First-principles data

At the r²SCAN level, Cs₄Rb₂AuO [#8] shows a Vzz at the O nucleus of 0.57 ×10²¹ V/m², an O quadrupolar asymmetry parameter ηQ of 0.35, an abs(CQ) for O of 0.353 MHz and a highest nuclear quadrupole resonance frequency of oxygen of 0.104 MHz.

According to r²SCAN, Cs3Y2(NH2)9 [R-3c] has a Vzz at the Cs nucleus of -8.33 ×10²¹ V/m², a Cs quadrupolar asymmetry parameter ηQ of 0.87, an abs(CQ) for Cs of 0.691 MHz, a highest nuclear quadrupole resonance frequency of cesium of 0.136 MHz, a Vzz at the Y nucleus of 1.16 ×10²¹ V/m² and an Y quadrupolar asymmetry parameter ηQ of 0.00.

At the r2SCAN+rVV10 level, NaMgInCl6 [P-31c] shows a Vzz at the Na nucleus of -0.112 ×10²¹ V/m², a Na quadrupolar asymmetry parameter ηQ of 0.00, an abs(CQ) for Na of 0.283 MHz, a highest nuclear quadrupole resonance frequency of sodium of 0.141 MHz, a Vzz at the Mg nucleus of 0.067 ×10²¹ V/m² and a Mg quadrupolar asymmetry parameter ηQ of 0.00.

According to r²SCAN, CaBiTaO₆ [#163] has a Vzz at the Ca nucleus of 0.40 ×10²¹ V/m², a Ca quadrupolar asymmetry parameter ηQ of 0.00, an abs(CQ) for Ca of 0.390 MHz, a highest nuclear quadrupole resonance frequency of calcium of 0.084 MHz, a Vzz at the Bi nucleus of 10.1 ×10²¹ V/m² and a Bi quadrupolar asymmetry parameter ηQ of 0.00.

According to r2SCAN+rVV10, RbMgScTe₃ [#11] has a Vzz at the Rb nucleus of -1.07 ×10²¹ V/m², a Rb quadrupolar asymmetry parameter ηQ of 0.09, an abs(CQ) for Rb of 3.44 MHz, a highest nuclear quadrupole resonance frequency of rubidium of 1.72 MHz, a Vzz at the Mg nucleus of -0.69 ×10²¹ V/m² and a Mg quadrupolar asymmetry parameter ηQ of 0.57.

According to r2SCAN+rVV10, Ba₂Ca₂Bi₂S [#139] has a Vzz at the Ba nucleus of -6.82 ×10²¹ V/m², a Ba quadrupolar asymmetry parameter ηQ of 0.00, an abs(CQ) for Ba of 38.9 MHz, a highest nuclear quadrupole resonance frequency of barium of 19.4 MHz, a Vzz at the Ca nucleus of -4.96 ×10²¹ V/m² and a Ca quadrupolar asymmetry parameter ηQ of 0.11.

According to r²SCAN, IrCuZn₂ [#59] has a Vzz at the Cu nucleus of -2.50 ×10²¹ V/m², a Cu quadrupolar asymmetry parameter ηQ of 0.79, an abs(CQ) for Cu of 13.3 MHz, a highest nuclear quadrupole resonance frequency of copper of 7.32 MHz, a Vzz at the Zn nucleus of 2.42 ×10²¹ V/m² and a Zn quadrupolar asymmetry parameter ηQ of 0.22.

At the r²SCAN level, RhPd3Si2 [Pmc21] shows a Vzz at the Rh nucleus of -2.16 ×10²¹ V/m² and a Rh quadrupolar asymmetry parameter ηQ of 0.21.

According to r2SCAN+U, KPu₂I₆ [#162] has a Vzz at the K nucleus of -0.095 ×10²¹ V/m², a K quadrupolar asymmetry parameter ηQ of 0.54, an abs(CQ) for K of 0.138 MHz, a highest nuclear quadrupole resonance frequency of potassium of 0.072 MHz, a Vzz at the I nucleus of -13.0 ×10²¹ V/m² and an I quadrupolar asymmetry parameter ηQ of 0.15.

At the r²SCAN level, La₅Sn₃S [#193] shows a Vzz at the Sn nucleus of 10.6 ×10²¹ V/m², a Sn quadrupolar asymmetry parameter ηQ of 0.16, a Vzz at the S nucleus of -0.70 ×10²¹ V/m², a S quadrupolar asymmetry parameter ηQ of 0.00, an abs(CQ) for S of 1.18 MHz and a highest nuclear quadrupole resonance frequency of sulfur of 0.591 MHz.

At the r²SCAN level, TiMnPd₁₄ [#123] shows a Vzz at the Ti nucleus of -1.11 ×10²¹ V/m², a Ti quadrupolar asymmetry parameter ηQ of 0.00, an abs(CQ) for Ti of 6.63 MHz, a highest nuclear quadrupole resonance frequency of titanium of 1.42 MHz, a Vzz at the Mn nucleus of -0.05 ×10²¹ V/m² and a Mn quadrupolar asymmetry parameter ηQ of 0.00.

According to r²SCAN, CuZn2GaS4 [I-42m] has a Vzz at the Cu nucleus of 1.27 ×10²¹ V/m², a Cu quadrupolar asymmetry parameter ηQ of 0.00, an abs(CQ) for Cu of 6.73 MHz, a highest nuclear quadrupole resonance frequency of copper of 3.37 MHz, a Vzz at the Zn nucleus of -0.20 ×10²¹ V/m² and a Zn quadrupolar asymmetry parameter ηQ of 0.00.